First-principles data

* Ca₂SnS₄ (Pnma, no. 62): r²SCAN+rVV10 shifted to the HSE06 gap direct absorption onset at α = 1 μm⁻¹ 3.50 eV, calculated blueshift of the absorption onset from the bandgap 0.05 eV, direct absorption onset at α = 10 μm⁻¹ 4.00 eV, 589 nm absorption coefficient due to k-conserving transitions 0.00 per μm, theoretical maximum power conversion efficiency of a 0.5 μm thick solar cell from direct absorption 1.3 %
* Sr₂Bi₂O₇ (Imma, no. 74), Sr interstitial (Srᵢ): DFT-HSE06 (remark: further charges may be stable) (+2/+1) thermodynamic transition level above the valence band edge 1.62 eV, (+2/+1) thermodynamic transition level below the conduction band edge 0.05 eV, (+1/0) thermodynamic transition level above the valence band edge 1.66 eV, (+1/0) thermodynamic transition level below the conduction band edge 0.01 eV
* Ta₅Nb₂V (Pbam, no. 55): DFT-r2SCAN DOS at EF with SOC 1.18 per eV per atom, spin-orbit-corrected cohesive energy E_coh 6.85 eV per atom
* Sm₄Pd₁₀In₂₁ (C2/m, no. 12): DFT-r2SCAN mean Bader effective charge QB of Sm 1.46 e, mean Bader effective charge QB of Pd -0.95 e, mean Bader effective charge QB of In 0.17 e
* Ba3SiS5 (Pnma): r²SCAN+rVV10 EFG Vzz (Si) -0.50 ×10²¹ V/m², ηQ(Si) 0.94
* Rb₄OsN₃ (P1̄, no. 2): r²SCAN+rVV10 formation energy from the elements -0.17 eV per atom
* Sr2BiFeO6 (Fm-3m): DFT-r2SCAN paramagnetic Curie temperature θp -637 K
* Ti4Pd3Al2 (C2/m): DFT-r2SCAN ρλ product along the least favorable axis 27.1 ×10⁻¹⁶ Ω m²
* MnAl₂SeS₃ (P1, no. 1), T = 300 K: DFT-r2SCAN cubic anharmonic force as a percentage of the harmonic force at classical thermal displacements 18, four-phonon percentage of the total scattering rate of heat-carrying phonons 7, percent of lattice heat conduction due to interband phonon tunneling 1
* CdZnSe₂ (P3m1, no. 156), In-for-Cd substitution (InCd), in the growth environment that most promotes this defect: r²SCAN+rVV10 with HSE06 band edges formation energy at the VBM for charge state +1 -1.17 eV, formation energy at the VBM for charge state 0 0.57 eV
* HgZn₃Te₄ (P3m1, no. 156): DFT-r2SCAN (remark: without LO-TO splitting) highest optical phonon frequency at Γ 191 cm^-1
* AgHf–HfO₂ interface: DFT-r2SCAN (remark: a learned potential made the glass) vacuum work function of the electrode cleaved from the insulator 3.661 eV, work of adhesion Wad for rigid separation 2.353 J/m²